Crystal & Symmetry & Method & Cell volume per atom [Å3/atom] \\
\hline
NiAs$_2$S$_4$ & No. 11 & r2SCAN+rVV10 & 20 \\
Nb$_3$Ge$_5$As & No. 5 & PET-OMat-S (machine-learned potential) & 17 \\